Calculated properties

1. YSi3O (P-3m1): r2SCAN+rVV10 unit cell volume 182.2 Å³, number of atoms in the cell 10, volume per atom 18.22 Å³
2. NbCrAlC (P6_3mc): DFT-PBE unit cell volume 103.4 Å³, number of formula units Z 2
3. Al2Si2O7 (C2/m): DFT-PBEsol unit cell volume 215.6 Å³, number of atoms in the cell 22
4. Ga2Al4SbPAs4 (C222): DFT-PBE unit cell volume (24 atoms) 579.5 Å³
5. KPrTe4 (P4/nbm): DFT-r2SCAN unit cell volume 432.7 Å³, number of atoms in the cell 12
6. LaAu4In2 (I4/mmm): DFT-r2SCAN unit cell volume 296.2 Å³, number of atoms in the cell 14
7. NbMoSn2S5Se3 (Cm): rev-vdW-DF2 unit cell volume (Z = 2) 552.5 Å³, volume per atom 23.02 Å³
8. C15 LaRh2: DFT-PBEsol unit cell volume 435.3 Å³, number of atoms in the cell 24
9. GdY2Sc2ZrO12 (P1): DFT-r2SCAN unit cell volume 435.6 Å³, number of atoms in the cell 36, volume per atom 12.10 Å³
10. AgBGe4N4 (P-43m): BLYP unit cell volume 331.4 Å³, number of formula units Z 1
11. Li2Al (Cmmm): PET-OMAD-S (machine-learned potential) unit cell volume 193.6 Å³, number of atoms in the cell 12, volume per atom 16.14 Å³
12. KLiPo (P4/nmm): r2SCAN+rVV10 unit cell volume 190.2 Å³, number of atoms in the cell 6
13. Y2ScIn2 (P4/mbm): r2SCAN+D3(BJ) unit cell volume (10 atoms) 269.6 Å³
14. ZnCrReO6 (P4_2nm): r2SCAN+rVV10 unit cell volume 187.0 Å³, number of atoms in the cell 18, volume per atom 10.39 Å³
15. TaNb2Bi3 (Cmme): DFT-PBE unit cell volume 611.0 Å³, number of formula units Z 4
16. Ag3Ge5P6 (I-43m): DFT-r2SCAN unit cell volume 1112 Å³, number of formula units Z 4, volume per atom 19.85 Å³
17. Ga2Se2S (I41md): SevenNet-0 (machine-learned potential) unit cell volume 573.2 Å³, number of atoms in the cell 20
18. Sn (Fm-3m): LAK unit cell volume 119.1 Å³, number of atoms in the cell 4
19. InAl3P4 (P-43m): GFN1-xTB (tight binding) unit cell volume (8 atoms) 181.2 Å³
20. AgInSeS (I212121): SevenNet-0 (machine-learned potential) unit cell volume 434.4 Å³, number of atoms in the cell 16
21. La4As (Pm-3m): DFT-r2SCAN unit cell volume 200.7 Å³, number of atoms in the cell 5
22. MgZnZr2Bi2 (Imma): PET-OMAD-S (machine-learned potential) unit cell volume (24 atoms) 556.6 Å³, volume per atom 23.19 Å³
23. RuCo2Si6 (I4/mmm): DFT-PBEsol unit cell volume (Z = 2) 239.4 Å³, volume per atom 13.30 Å³
24. TiNbPd14 (Cmmm): MACE-MPA-0 (machine-learned potential) unit cell volume (32 atoms) 493.7 Å³